Simulation summary

We ran GW (G₀W₀@HSE06) on HgBeZn2S2Se2 (#3) (under +3% shear between [001] and [010]) and found that its calculated VBM–CBM gap is 2.4 eV.